First-principles data

tetragonal ordered ZnSe<sub>0.25</sub>S<sub>0.75</sub> (I-42m), temperature: 300
functional: derived from AMSET without the carriers' screening of phonons (r2SCAN's bands fitted to HSE06's, with spin-orbit coupling), and from the phonons' Boltzmann equation (r2SCAN)
dimensionless figure of merit at 900 K, optimised over electron concentration, with the phonon thermal conductivity scaled from 300 K: 0.066